Simulation summary

r²SCAN gives ZnCdCs2F6 (space group Fm-3m, cubic) an electrons per atom (filled shells, Cs 5p) of 5.9, a band centre from the valence band top (filled shells, Cs 5p) of -4.85 eV, an electrons per atom (filled shells, Cd 4d) of 10, a band centre from the valence band top (filled shells, Cd 4d) of -5.63 eV, an electrons per atom (filled shells, Zn 3d) of 10 and a band centre from the valence band top (filled shells, Zn 3d) of -3.04 eV.
r²SCAN+rVV10 gives HoPbCsBr6 (space group P312, trigonal) (remark: 4f levels left out) an energy above hull of 46 meV/atom, a density of 4.41 g/cm³ and a formation energy with spin-orbit coupling of -1.719 eV/atom.
r²SCAN + SOC predicts that MnVTiN (space group I4mm, tetragonal) has an orbital moments (spins along c, Ti) of -0.001 μB, an orbital moments (spins along c, V) of -0.018 μB, an orbital moments (spins along a, Ti) of -0.005 μB and an orbital moments (spins along a, V) of -0.015 μB.
r²SCAN predicts that Nb on a CdS(000-1) substrate has an interface energy of -0.49 J/m².
r²SCAN gives ZnAuNbTi (space group Pmmm, orthorhombic) a states at the Fermi level of 0.71 per eV per atom.
the RPA on formation and cohesion (on r²SCAN's orbitals) gives Ir2Ta2Sr (space group I4/mmm, tetragonal) a formation energy by the RPA of -0.42 eV per atom and a cohesive energy by the RPA of 6.85 eV per atom.
r²SCAN predicts that IrSi on a BP(001) substrate has an interface energy of 1.06 J/m².
PBEsol+DMFT predicts that Ni3La4O8 (space group I4/mmm, tetragonal) has a largest lasting moment of a d shell in the paramagnet of 0.479 μB and a largest instantaneous moment of a d shell of 1.056 μB.
r²SCAN+rVV10 gives Rb4LiPa3S8 (space group R-3m) a states at the Fermi level of 0.39 per eV per atom.
r²SCAN gives Rh2YCaAs2 (space group P-3m1, trigonal) a states at the Fermi level per eV per atom of its element (Ca 3d) of 0.37, a states at the Fermi level per eV per atom of its element (Y 4d) of 0.54, a states at the Fermi level per eV per atom of its element (Rh 4d) of 1.16, a states at the Fermi level per eV per atom of its element (As 4s) of 0.022 and a states at the Fermi level per eV per atom of its element (As 4p) of 0.82.
HSE06 predicts that Mn2MgPbF8 (space group Cmmm, orthorhombic) has a sizes of the largest moments within atomic spheres (Mn) of 4.25 μB.
r²SCAN+rVV10 predicts that C7H7CaNO6 (space group C2/c, monoclinic) has a hole mass (along a) of 3.7 m_e and a hole mass (along b) of 6.3 m_e.
HSE06 + SOC gives SnCdAg2Se2S2 (space group Fmm2, orthorhombic) a undoped Seebeck coefficient (a, 600 K) of -145 μV/K, a undoped Seebeck coefficient (a, 900 K) of -98 μV/K, a undoped Seebeck coefficient (b, 600 K) of -782 μV/K, a undoped Seebeck coefficient (b, 900 K) of -520 μV/K, a undoped Seebeck coefficient (c, 600 K) of -612 μV/K and a undoped Seebeck coefficient (c, 900 K) of -430 μV/K.
r²SCAN predicts that Sc2La2Si2O (space group I4/mmm, tetragonal) (remark: metallic, and in good metals electrons carry most of the heat) has a bulk over shear modulus of 1.47, a longitudinal sound speed of 5.71 km/s, a transverse sound speed of 3.41 km/s, a mean sound speed of 3.77 km/s, a Debye temperature of 403 K and a minimum lattice thermal conductivity of 0.90 W/(m K).
r²SCAN gives Al3ZnSr3Ge2 (space group P-62m, hexagonal) a colour CIELAB (L*) of 81, a colour CIELAB (a*) of -1, a colour CIELAB (b*) of 0.00 and a colour CIELAB (C*) of 1.
r²SCAN + SOC gives holes in SrSi6N8 (space group Imm2) a highest power factor over relaxation time (300 K) of 24 ×10¹⁰ W/(m K² s), a highest power factor over relaxation time (600 K) of 37 ×10¹⁰ W/(m K² s) and a highest power factor over relaxation time (900 K) of 42 ×10¹⁰ W/(m K² s).
GFN1-xTB (tight binding) gives AlIn4N5 (space group R3m, rhombohedral) an elastic constant C44 of 29.68 GPa, a Poisson's ratio (Hill average) of 0.321, a Vickers hardness (empirical estimate) of 4.880 GPa, a longitudinal speed of sound in a polycrystal of 4.658 km/s, a transverse speed of sound in a polycrystal of 2.392 km/s and an elastic Debye temperature of 314.2 K.
PBEsol predicts that Ga2AgLiS4 (space group I-4, tetragonal) has a lowest optical phonon at the zone centre (negative if imaginary) of 60.68 cm⁻¹, a mean electronic relative permittivity of 6.130, a long-wavelength refractive index (mean over directions) of 2.476 and a birefringence (extraordinary less ordinary index) of -0.001.
HSE06 predicts that RhRbCs2F6 (space group R-3, rhombohedral) has a calculated smallest direct gap of 4.739 eV.
HSE06 predicts that MoTiO4F2 (space group Pm, monoclinic) has a calculated band gap of 3.58 eV.
r²SCAN gives YInGa2S6 (space group C2/c) a field gradient Vzz (Y) of 2.95 ×10²¹ V/m², a field gradient's asymmetry (Y) of 0.02, a field gradient Vzz (In) of -12.4 ×10²¹ V/m², a field gradient's asymmetry (In) of 0.31, a quadrupole coupling size (In) of 231 MHz and a highest NQR line (In) of 38.2 MHz.
AM05 predicts that AlCuPt2 (space group P2/m, monoclinic) (+2% uniaxial strain along [001], other dimensions held) has a density of states within about 0.2 eV of the Fermi level of 0.489 states/eV per atom and a mean Fermi velocity of 5.067 10⁵ m/s.
r²SCAN with HSE06 band edges gives a C dopant on an O site (CO) in kotoite (Mg3B2O6) (site 4g at 0.25 0.68 0, in the growth that favours it most) (remark: further charges may be stable) a formation energy with Fermi level at valence band top (charge +4) of -3.99 eV, a formation energy with Fermi level at valence band top (charge +3) of -1.92 eV, a formation energy with Fermi level at valence band top (charge +1) of 2.31 eV, a formation energy with Fermi level at valence band top (charge 0) of 4.53 eV and a formation energy with Fermi level at valence band top (charge -1) of 7.59 eV.
SevenNet-l3i5+D3(BJ) (machine-learned potential) predicts that stannite CdCu2SiTe4 (space group I-42m, tetragonal) has a lowest optical phonon at the zone centre (negative if imaginary) of 40.93 cm⁻¹.